First-principles data

At the r²SCAN level, the trigonal Mg5SrP4(10-12) surface in P-3m1 (top layer Mg, then Mg and P, from the bulk band edges) shows a surface ionization energy of 3.80 eV.
At the r2SCAN+U level, AgMnVO4 in Pnma shows a theoretical Eg of 2.19 eV.
At the r²SCAN level, cubic ZnRhFeTa in F-43m (remark: The state that began with all its spins parallel has moments of quite other sizes, and lies 9.1 meV per spin above this order in r2SCAN, which is far less than in the model. So its spins don't follow the model, and none of these values can be relied on) shows an average iron spin moment with its induced spin polarisation included of 1.27 μ_B.
At the r²SCAN level, rhombohedral SnZnRu2Sc4 in R-3m shows an ε′(633 nm) of 6.3 and a dielectric loss factor ε″ at 633 nm wavelength of 14.
According to r²SCAN, hexagonal Sn4CrTi in P6_222 has an average volume per atom of 21.9 A^3/atom.
At the r²SCAN level, tetragonal GaAl2Ru12 in I4/m shows a N(E) within ~0.4 eV of EF of 1.133 states/eV per atom.
According to r²SCAN, A15 BiNb3 has a slope of ω(P) for the highest-energy phonon of 3.5 cm-1/GPa, a −d ln ω_max/d ln V of 2.83, a lowest mode gamma of vibrations at 50 cm-1 or higher of 1.4 and a bulk modulus of 168 GPa.
At the r2SCAN+rVV10 level, monoclinic SnY4PSe2 in P2/m shows a theoretical E_gap with SO coupling of 0.00 eV.
At the r²SCAN level, orthorhombic InPt3Pd in Pnma shows an In 5p orbital occupancy per atom of 2.1 and an indium 5p band centre (filled states only, Fermi level at zero) of -4.53 eV.
According to r²SCAN, TbPd2Sn in Fm-3m has a Tb 5d orbital occupancy per atom of 2.1, a terbium 5d band centre (filled states only, Fermi level at zero) of -2.91 eV, a Pd 4d orbital occupancy per atom of 9.3, a palladium 4d band centre (filled states only, Fermi level at zero) of -3.22 eV, a Sn 5s orbital occupancy per atom of 1.3 and a tin 5s band centre (filled states only, Fermi level at zero) of -7.87 eV.
At the r²SCAN level, triclinic TaTi3Hf in P-1 shows a magnetic moment of 0.00 μ_B/atom.
At the MACE-MPA-0+D3(BJ) (machine-learned potential) level, trigonal La2SSeH2 in P-3m1 shows a min. optical phonon freq. at Γ (imag. as negative) of 88.43 1/cm.
At the r2SCAN+rVV10 level, monoclinic PaLiNaSe3 in P2_1/m shows a hull distance of 33 meV per atom, a cohesive energy of 4.48 eV atom⁻¹, a crystal density of 5.57 g/cm3 and an energy of formation including the spin-orbit interaction of -1.524 eV atom⁻¹.
At the GGA-PBEsol level, the (0001) surface of NbRu3 in P63/mmc (4.3 Å film) shows a WF of 4.78 eV.
According to r²SCAN, monoclinic CaSr2SbO6 in P2_1/c has an ωp of 0.62 eV, a root mean square (RMS) electron velocity on the Fermi surface of 0.76 ×10⁵ m/s, an electrical resistivity times electron MFP of 105 ×10⁻¹⁶ Ω m², an ωp,min of 0.48 eV, a highest plasma frequency ωp in any direction of 0.73 eV and a figure of merit ρλ along the optimal transport axis of 79.7 ×10⁻¹⁶ Ω m².
According to HSE, CH3O3PPb in R-3 has a theoretical Eg of 5.30 eV.